Formula & Symmetry & Case & Functional & Remark & Result \\
\hline
Heusler YAu2In & Fm-3m & neutral In vacancy, In-rich & r2SCAN & ends as Au on In's site beside a vacancy of Au & unrelaxed formation energy 1.82 eV \\
Dy1 Ho4 Sm3 & Pmn2_1, No. 31 & neutral Dy vacancy, μ_Dy at the Dy-rich limit & r2SCAN & - & unrelaxed formation energy 2.04 eV; change of net moment without 4f moments -2.3 μB \\